Computed values

MACE-MPA-0 (machine-learned potential) run on La2Zn2GeSn (P-6m2) finished: unit cell volume (6 atoms) = 150.3 Å³